First-principles data

Compound & Symmetry & Functional & Power conversion efficiency under 638 nm laser illumination [%] & Fill factor under 638 nm laser illumination [%] & Short-circuit current per unit incident power under 638 nm laser illumination [mA/W] & V_oc under 638 nm laser irradiation [V] \\
\hline
Ag2BeSiTe4 & I-4 & a photovoltaic cell's simulation (drift-diffusion, with HSE06's gap and AMSET on r2SCAN's bands) & 38.6 & 82 & 444 & 1.07 \\